Computed values

Calculations on KLaO6Sn2 (C2/m, monoclinic) with r²SCAN+D3(BJ) yield a mean electron effective mass of 0.47 electron masses.

Calculations on Cl8CrInSn2 (P-1, triclinic) with r²SCAN+U+rVV10 yield a mean electron effective mass of 3.10 electron masses.